Calculated properties

When FeNi$_{2}$ZnC (space group P4/mmm, tetragonal) is calculated with r²SCAN, the Fe 3d orbital occupancy per atom is 6.7, the occupied Fe 3d band center relative to the Fermi level is -2.71 eV, the Ni 3d orbital occupancy per atom is 8.8, the occupied Ni 3d band center relative to the Fermi level is -2.13 eV, the Zn 3d orbital occupancy per atom is 10 and the occupied Zn 3d band center relative to the Fermi level is -7.26 eV.

We ran r²SCAN on beta-BeO and found that its total (electronic + ionic) dielectric constant is 7. Experimentally, BeO (P63mc) has a static permittivity of 6.7 (ceramic).

When CsScS2O8 (space group P-3m1) is calculated with r²SCAN (remark: without LO-TO splitting), the highest optical phonon frequency at Γ is 1289 1/cm.

We ran r²SCAN on the (130) surface of BaSbO2Cl (space group Cmcm) (ending in Cl over SbO2, from the bulk band edges) and found that its valence band maximum below the vacuum level is 5.1 eV.